Simulation summary

r²SCAN+U gives BaSrNiWO6 (F-43m, cubic) a cell volume of 511.6 Å³, a number of formula units Z of 4 and a volume per atom of 12.79 Å³.
r²SCAN gives Eu$_3$HgO (europium mercury oxide) (Pm-3m) a cell volume of 125.3 Å³, a number of atoms in the cell of 5 and a volume per atom of 25.06 Å³.
optPBE-vdW predicts that Zr$_2$ZnGe (zirconium zinc germanide) (P4/mmm) has a cell volume (4 atoms) of 75.82 Å³.
PET-OMat-S (machine-learned potential) gives La2PdGa10 (I4/mmm) a cell volume of 525.7 Å³ and a number of formula units Z of 2.
GFN1-xTB (tight binding) predicts that MoS$_3$Se$_3$W$_2$ (Cm) has a cell volume (Z = 2) of 324.6 Å³.
r²SCAN+rVV10 predicts that AsGaMgS (R3m) has a cell volume (hexagonal axes) of 272.8 Å³ and a number of formula units Z of 3.
r²SCAN+rVV10 gives LaPS$_3$Se (Pnnm) a cell volume (Z = 4) of 594.2 Å³.
r²SCAN+rVV10 gives cubic BaSnO3 (Pm-3m) a cell volume of 69.85 Å³, a number of formula units Z of 1 and a volume per atom of 13.97 Å³.
PBEsol predicts that cinnabar HgTe has a cell volume (6 atoms) of 179.0 Å³ and a volume per atom of 29.83 Å³.
PET-OMat-S (machine-learned potential) gives AuPdCo$_2$Ge$_4$ (gold palladium cobalt germanide) (Pm) a cell volume of 123.7 Å³, a number of formula units Z of 1 and a volume per atom of 15.46 Å³.
r²SCAN predicts that Pb3SnCd2Te6 (P-3m1) has a cell volume (Z = 2) of 770.8 Å³ and a volume per atom of 32.12 Å³.
PET-OMat-S (machine-learned potential) gives Ge$_2$SrTe$_3$ (P-3m1) a cell volume of 185.3 Å³ and a number of atoms in the cell of 6.
PBE predicts that La$_2$FeRhO$_6$ (lanthanum iron rhodium oxide) (P2$_1$/c) has a cell volume (Z = 2) of 250.6 Å³ and a volume per atom of 12.53 Å³.
PET-OMATPES (a learned potential that was trained on r²SCAN), at its own relaxed structure and not DFT's predicts that LBO (LiB3O5) (Pna21) has a cell volume of 317.5 Å³, a number of atoms in the cell of 36 and a volume per atom of 8.820 Å³.
r²SCAN+D3(BJ) predicts that SSe$_3$Sn$_2$ (Pmn2$_1$) has a cell volume of 306.5 Å³ and a number of formula units Z of 2.
HSE12s predicts that Nb$_3$B$_4$ (niobium boride) (Immm) has a cell volume (14 atoms) of 143.9 Å³.